DFT results

CeAcS3 (Pnma) by r2SCAN+rVV10 → ΔE_hull 0.0 meV per atom, atomisation energy per atom 5.98 eV atom⁻¹, theoretical density 5.95 g/cm³, E_form (SOC) -2.491 eV atom⁻¹
RbLiTeS3 (Cmcm) by r2SCAN+rVV10 → ΔE_hull 55 meV per atom, atomisation energy per atom 3.15 eV atom⁻¹, theoretical density 3.63 g/cm³, E_form (SOC) -0.783 eV atom⁻¹
cesium hexachloropalladate (Fm-3m) by r2SCAN+rVV10 → ΔE_hull 0.0 meV per atom, atomisation energy per atom 3.07 eV atom⁻¹, theoretical density 3.75 g/cm³
Sr2CeHfO6 (P21/c) by r²SCAN → ΔE_hull 27 meV per atom, atomisation energy per atom 6.62 eV atom⁻¹, theoretical density 6.62 g/cm³, E_form (SOC) -3.525 eV atom⁻¹
K2NaLuP2 (Ibam) by r2SCAN+rVV10 → ΔE_hull 1 meV per atom, atomisation energy per atom 3.32 eV atom⁻¹, theoretical density 3.30 g/cm³
CsCdTiCl6 (C2) by r2SCAN+U+rVV10 → ΔE_hull 47 meV per atom, theoretical density 2.91 g/cm³
Rb4Nd3SmSe8 (R-3m) by r2SCAN+rVV10 → ΔE_hull 1 meV per atom, theoretical density 5.05 g/cm³
MgV2O4 (I41/a) by r2SCAN+U → ΔE_hull 0.0 meV per atom, theoretical density 4.22 g/cm³; vs expt.: MgV2O4 (spinel, Fd-3m): density 4.246 g/cm³ (X-ray density)
KPdZrF7 (Pnna) by r²SCAN → ΔE_hull 20 meV per atom, atomisation energy per atom 4.77 eV atom⁻¹, theoretical density 4.25 g/cm³
Bi2OSe2 (Ibam) by r²SCAN → ΔE_hull 102 meV per atom, atomisation energy per atom 3.13 eV atom⁻¹, theoretical density 8.12 g/cm³, E_form (SOC) -0.500 eV atom⁻¹
Sr2FeAmO6 (Fm-3m) by r2SCAN+U → ΔE_hull 29 meV per atom, theoretical density 6.96 g/cm³, E_form (SOC) -2.775 eV atom⁻¹
CsBaTa6Cl18 (P-31c) by r2SCAN+rVV10 → ΔE_hull 0.0 meV per atom, atomisation energy per atom 4.79 eV atom⁻¹, theoretical density 5.05 g/cm³, E_form (SOC) -1.836 eV atom⁻¹
KLiPu2S4 (Cmcm) by r²SCAN → ΔE_hull 3 meV per atom, atomisation energy per atom 4.54 eV atom⁻¹, theoretical density 5.55 g/cm³, E_form (SOC) -1.925 eV atom⁻¹
cubic K2SiF6 (Fm-3m) by r²SCAN → ΔE_hull 0.0 meV per atom, atomisation energy per atom 4.71 eV atom⁻¹, theoretical density 2.81 g/cm³; vs expt.: density 2.665 g/cm³ (hieratite, synthetic)
Na2TlPuBr8 (P2/m) by r2SCAN+U → ΔE_hull 31 meV per atom, theoretical density 4.75 g/cm³
(N2H6)Cl2 (Pa-3) by r2SCAN+rVV10 → ΔE_hull 116 meV per atom, atomisation energy per atom 3.16 eV atom⁻¹, theoretical density 1.46 g/cm³; vs expt.: density 1.4 g/cm³ (solid)
C3H3Br2Cu2N3 (P63mc) by r2SCAN+rVV10 → ΔE_hull 186 meV per atom, atomisation energy per atom 4.39 eV atom⁻¹, theoretical density 3.39 g/cm³
Ca2FeAl2Si3O12(OH) (P21/m) by r2SCAN+U → ΔE_hull 0.0 meV per atom, theoretical density 3.48 g/cm³; vs expt.: density 3.42 g/cm³ (epidote)
Ba2VOF6 (Cc) by r2SCAN+U → ΔE_hull 0.0 meV per atom, theoretical density 4.96 g/cm³
KCuNpCl6 (P-31c) by r2SCAN+U+rVV10 → ΔE_hull 36 meV per atom, theoretical density 3.57 g/cm³, E_form (SOC) -1.828 eV atom⁻¹
Fr3CoCl5 (I4/mcm) by r2SCAN+U+rVV10 → ΔE_hull 0.0 meV per atom, theoretical density 4.79 g/cm³, E_form (SOC) -1.877 eV atom⁻¹
Sr2CeMnO6 (P21/c) by r2SCAN+U → ΔE_hull 47 meV per atom, theoretical density 5.76 g/cm³
Cu2MgSiSe2S2 (Fmm2) by r²SCAN → ΔE_hull 25 meV per atom, atomisation energy per atom 3.88 eV atom⁻¹, theoretical density 4.13 g/cm³
SrFeNpO5 (C2/c) by r2SCAN+U → ΔE_hull 135 meV per atom, theoretical density 6.28 g/cm³